Br2LaS2 [C2/m, #12] by r2SCAN+rVV10 => single-layer ionisation potential 6.79 eV, depth of the monolayer conduction band minimum below the vacuum level 4.94 eV, geometric thickness of one layer (without vdW radii) 3.77 angstrom, interlayer spacing in the crystal 6.46 angstrom, shortest interatomic distance between layers 3.73 angstrom